Calculated properties

DFT (PBEsol) gives OsAl2 [I4/mmm] (+1% biaxial strain in the (110) plane) a strain component in the direction normal to (110) of -0.488 %.